Formula  Symmetry  Method  Spectral width of the hyperbolic regime [eV]  Average imaginary part of the interband relative permittivity (800–2500 nm)
digenite (Cu₉S₅)  -  r²SCAN  0.17  3.4
BaCu₇Zn₅  #44  r²SCAN  0.00  50
Mg₂Au₄ZnSn  #166  r²SCAN  0.00  54
Sr₃Pd₄Sn₄  #71  r²SCAN  0.00  30
SnBiAs₂  #166  r²SCAN+rVV10  0.00  73
La₅Mg  #123  r²SCAN  0.00  43
NiTeSe₂  #166  r²SCAN  0.00  45
La₂MgIn₃  #69  r²SCAN  0.00  27
La₄Mg₃Al  #166  r²SCAN  0.00  31
Sr₂Pt₃ZnSi₄  #115  r²SCAN  0.00  30
Mg₂CuGa  #11  r²SCAN  0.00  38
Y6Te3SeS2  C2/m  r²SCAN+rVV10  0.55  22